Computed values

r2SCAN+U predicts that cesium manganese trichloride in R3̄m has a magnetic moment of 0.00 μB per formula unit. r2SCANh gives Sr3WO6 in P21/c a magnetic moment of 0.00 μB per formula unit. DFT-r2SCAN gives Ti₅Cu₄B₈ in Immm a magnetic moment of 0.00 μB per formula unit. DFT-HSE06 gives Pu₂Pt₂In in P4/mbm (remark: not the ground state) a magnetic moment of 10.25 μB per formula unit. DFT-HSE06 gives K₃DySc₂O₆ in I4̄2d (remark: 4f moments left out) a magnetic moment of 0.00 μB per formula unit. r2SCAN+U predicts that La₂CuIrO₆ in C2/m has a magnetic moment of 0.00 μB per formula unit. DFT-r2SCAN gives Hf₄Mn₂In₅ in Pbam a magnetic moment of 5.42 μB per formula unit. HSE06+D3 predicts that MgTeO₄ in P2₁/c has a magnetic moment of 0.00 μB per formula unit.